Simulation summary

Mn2IrGa in P4/mmm by DFT-r2SCAN → shear modulus 72.5 GPa, Young's modulus 188 GPa, Poisson ratio 0.30, density 11 g/cm³, hydrostatic bulk modulus 156 GPa, universal anisotropy index 0.99
CsCuUSe3 in Cmcm, (010) surface, ending in Cs over 2 Se by r2SCAN+rVV10 → outer atoms move out from slab middle (Cs) -0.35 Å
RbK₄I₄Br in I4/m, tetragonal by r2SCAN+rVV10 → electrons per atom (filled shells, Br 4p) 5.8, band centre from the valence band top (filled shells, Br 4p) -1.00 eV
LaCu₂Ga₃ in P6/mmm, hexagonal by LAK → calculated band gap 0.00 eV
Ca2GeSi2 in C2/m by DFT-r2SCAN → mean interband ε2 from 800 to 2500 nm 21
CsF3 in R-3m by DFT-r2SCAN → bulk modulus 22 GPa
MgScGaCl6 in P-31c by r2SCAN+rVV10 → field gradient's asymmetry (Ga) 0.00, quadrupole coupling size (Ga) 1.91 MHz, highest NQR line (Ga) 0.954 MHz, field gradient Vzz (Cl) -5.70 ×10²¹ V/m², field gradient's asymmetry (Cl) 0.33, quadrupole coupling size (Cl) 11.3 MHz
Ca₂PdSn₂ in P4/mbm, tetragonal by DFT-r2SCAN → quadrupole coupling size (Pd) 33.2 MHz, highest NQR line (Pd) 9.97 MHz, field gradient Vzz (Sn) -18.7 ×10²¹ V/m², field gradient's asymmetry (Sn) 0.54
ErMo6Se8 in R-3 by DFT-r2SCAN → plasma frequency 1.25 eV, rms Fermi velocity 1.54 ×10⁵ m/s, resistivity times mean free path 51.4 ×10⁻¹⁶ Ω m², lowest plasma frequency 0.86 eV, highest plasma frequency 1.79 eV, resistivity times mean free path along best axis 25.4 ×10⁻¹⁶ Ω m²
MgLu₃Y₂ in P4/mmm, tetragonal, with the lattice vectors of MgLa₃Y₂ by DFT-PBEsol → calculated band gap 0.00 eV
Ac₅As₂O₁₀Cl in C2/m, monoclinic by r2SCAN shifted to the HSE06 gap → onset of direct absorption at 1 per μm 4.81 eV, calculated onset above band gap 0.12 eV, onset of direct absorption at 10 per μm 5.26 eV, direct absorption at 589 nm 0.00 per μm, efficiency of an ideal solar cell 0.5 μm thick by direct absorption 0.0 %
TiVO3 in R3c by r2SCAN+U → largest atomic moment 1.96 μB, magnetisation 0.00 T, lead of parallel spins over the best other order -58 meV per magnetic atom
Ca2Au3Ge2 in C2/m by DFT-r2SCAN → electrons per atom (filled shells, Au 5d) 9.7, band centre from the Fermi level (filled shells, Au 5d) -4.91 eV, electrons per atom (filled shells, Ge 4s) 1.7, band centre from the Fermi level (filled shells, Ge 4s) -8.54 eV, electrons per atom (filled shells, Ge 4p) 3.5, band centre from the Fermi level (filled shells, Ge 4p) -2.95 eV
half-Heusler titanium nickel tin by vdW-DF-cx → elastic constant C33 241 GPa, elastic constant C44 69.7 GPa, elastic constant C66 69.7 GPa
SrCu₂Al₂ in I4/mmm, tetragonal by DFT-r2SCAN → bulk modulus 66 GPa
Cr (110)/antifluorite-type Na₂O (111) stack by r2SCAN+rVV10 (remark: this method failed a lab check: a work of adhesion's change between two substrates) → work of separation 0.540 J/m², work of adhesion (at most twice the metal's surface energy) 0.543 J/m², contact angle 146 degrees
TaSe3 in P21/m, electrons by r2SCAN with spin–orbit coupling (remark: The undoped crystal's own electrons and holes change the coefficient by 10 μV/K or more up to 10²⁰ per cm³ at 300 K, up to 10²⁰ at 600 K and up to 10²¹ at 900 K, and the second set's often at heavier doping and lower temperature too. Those values, of which some even have their sign reversed, hang on the overlap, and on giving electrons and holes the same relaxation time. r2SCAN can close a real gap. HSE06 gives these bands no gap) → Seebeck coefficient at 300 K (doping 1e+18 per cm³) 31 μV/K, Seebeck coefficient at 300 K (doping 1e+19 per cm³) 29 μV/K, Seebeck coefficient at 300 K (doping 1e+20 per cm³) 14 μV/K, Seebeck coefficient at 300 K (doping 1e+21 per cm³) -10 μV/K
Ti₆N₅ in C2/m, monoclinic by DFT-HSE06 (remark: doubtful: it includes the strain energy of another functional's geometry) → energy of formation -1.77 eV per atom
Fe₁₃Ge₃ in Pm3̄m, cubic by r2SCAN with spin–orbit coupling → orbital moments (spins along a, Ge) 0.003 μB
La₂InAl₂ in P4/mbm, tetragonal by DFT-r2SCAN (remark: metallic, and in good metals electrons carry most of the heat) → bulk over shear modulus 2.12, longitudinal sound speed 4.00 km/s, transverse sound speed 2.15 km/s, mean sound speed 2.40 km/s, Debye temperature 237 K, minimum lattice thermal conductivity 0.51 W/(m K)
BaPr3Ni2O8 in Amm2 by r2SCAN+U → energy of formation -2.76 eV per atom
IrCuZn₄ in P4/mmm, tetragonal by DFT-PBEsol → density of states within about 0.2 eV of the Fermi level 0.319 states/eV per atom, Drude plasma energy (mean over directions) 6.082 eV, Drude plasma energy (in the basal plane) 6.085 eV, Drude plasma energy (along c) 6.077 eV, resistivity times mean free path, ρλ (mean over directions) 11.83 10⁻¹⁶ Ω m², resistivity times mean free path, ρλ (in the basal plane) 11.82 10⁻¹⁶ Ω m²
Cu2InO4 in I41/a, (110) surface, ending in O over In, from the bulk band edges by DFT-HSE06 → surface ionization energy 7.30 eV
Pd₃In₂ in I4/mmm, tetragonal by DFT-PBEsol → density of states within about 0.2 eV of the Fermi level 0.342 states/eV per atom, shear modulus (Hill average) 24.57 GPa, Young's modulus (Hill average) 69.82 GPa, elastic constant C11 153.2 GPa, elastic constant C12 152.6 GPa, elastic constant C13 127.8 GPa